First-principles data

At the HSE06 level, NbTlO4 (space group P2/c, monoclinic) shows a mean distance from the Tl site to its 6 nearest neighbours of 2.258 Å. At the r²SCAN+SOC level, holes in WInYO6 (space group P4_2nm, tetragonal) shows a highest power factor over relaxation time (300 K) of 6.1 ×10¹⁰ W/(m K² s), a highest power factor over relaxation time (600 K) of 14 ×10¹⁰ W/(m K² s) and a highest power factor over relaxation time (900 K) of 21 ×10¹⁰ W/(m K² s).